Computed values

compound; symmetry; system; theory; result
Ta4W5; P-3m1; -; r2SCAN+SOC; calculated Eg 0.0 eV
Ba2InSbO6; Fm-3m; La atom occupying a Ba lattice site; HSE06; "(+/0) defect level above the top of the valence band 2.62 eV; (+/0) defect level below the bottom of the conduction band 0.00 eV"
Pd6ZnSb; P4/mmm; -; r2SCAN; "400–700 nm absorption cross section per volume of a sphere in water in the small-particle limit 13 μm²/μm³; 700–1350 nm absorption cross section per volume of a sphere in water in the small-particle limit 3.4 μm²/μm³"
AlSbO4; Cmmm; -; HSE06; atomic volume 10 Å³ per atom